According to r2SCAN+rVV10, IrSbP in P21 has a cell volume (Z = 4) of 221.4 Å³.
At the DFT-r2SCAN level, ScTiSnN in P-3m1 shows a cell volume (8 atoms) of 125.2 Å³.
According to DFT-r2SCAN, Al2Pt6Si in P-62m has a cell volume (9 atoms) of 133.3 Å³.
According to rVV10, PtWSe4 in P2/m has a cell volume (6 atoms) of 135.7 Å³.